First-principles data

1. Sn₅S₃Se₂ (Imm2): MACE-MPA-0 (machine-learned potential) volume of the unit cell 550.9 Å³, number of atoms in the cell 20
2. Si₇PH₇ (Pm): r²SCAN+rVV10 volume of the conventional unit cell (15 atoms) 246.2 Å³, volume per atom 16.41 Å³
3. orthorhombic ZnCl₂: DFT (LDA) volume of the conventional unit cell (Z = 4) 265.6 Å³
4. YZr₂Cu₄Si₄ (Immm): DFT-PBE unit-cell volume (Z = 2) 345.2 Å³